indium monobismuthide (InBi) in P4/nmm by r2SCAN+rVV10 -> resistivity times mean free path along worst axis 41.6 ×10⁻¹⁶ Ω m²
MnPd3Al2 in P4/mmm by DFT-r2SCAN -> resistivity times mean free path along worst axis 33.5 ×10⁻¹⁶ Ω m²
PrNi3In6 in Pmmn by DFT-r2SCAN -> resistivity times mean free path along worst axis 35.0 ×10⁻¹⁶ Ω m²
W2GaSi3 in P4mm by DFT-r2SCAN -> resistivity times mean free path along worst axis 43.3 ×10⁻¹⁶ Ω m²
Cs2LiCdSb2 in Ibam by r2SCAN+rVV10 -> resistivity times mean free path along worst axis 391 ×10⁻¹⁶ Ω m², spin polarisation of current -27 %
ScCo5P2 in Immm by DFT-r2SCAN -> resistivity times mean free path along worst axis 24.7 ×10⁻¹⁶ Ω m²
NbVMo4 in P4/mmm by DFT-r2SCAN -> resistivity times mean free path along worst axis 12.5 ×10⁻¹⁶ Ω m²
Ca2Ir2InGe3 in Cm by DFT-r2SCAN -> resistivity times mean free path along worst axis 28.0 ×10⁻¹⁶ Ω m²
CePtIn in P-62m by DFT-r2SCAN -> resistivity times mean free path along worst axis 29.0 ×10⁻¹⁶ Ω m², spin polarisation of current -46 %
Pd7Bi2SbAs2 in I4/mmm by DFT-r2SCAN -> resistivity times mean free path along worst axis 78.9 ×10⁻¹⁶ Ω m²
Gd2Cu2In in P4/mbm by DFT-r2SCAN -> resistivity times mean free path along worst axis 30.1 ×10⁻¹⁶ Ω m², spin polarisation of current -23 %
MnFe3Si8 in P4/mmm by DFT-r2SCAN -> resistivity times mean free path along worst axis 56.8 ×10⁻¹⁶ Ω m², spin polarisation of current -18 %